- ordered Ba0.2Sr0.2Ca0.6Te (Cm): DFT-HSE06 (remark: doubtful: it includes the strain energy of another functional's geometry) enthalpy of mixing ΔH_mix from the C2/m end members BaCa4Te5 and BaSr4Te5 4.731 meV/atom